Calculated properties

SnGe4Se5 (C2/m); r2SCAN; elastic constant C11: 96.3 GPa; elastic constant C12: 44.4 GPa; elastic constant C13: 26.1 GPa; elastic constant C22: 113 GPa; elastic constant C23: 15.4 GPa; elastic constant C33: 125 GPa